Simulation summary

| formula | space group | theory | average linear thermal expansion coefficient at 300 K [ppm/K] | average linear CTE (300–1000 K) [ppm/K] | direction-averaged linear thermal expansivity at 300 K from a full quasi-harmonic calculation [ppm/K] | Grüneisen parameter γ at 300 K | thermal pressure slope α_V·K_T at 300 K [MPa/K] | zero-point volume expansion [% of volume] |
|---|---|---|---|---|---|---|---|---|
| BaGe4O9 | P321 | r2SCAN meta-GGA | 5.2 | 6.5 | 5.3 | 0.68 | 1.5 | 0.62 |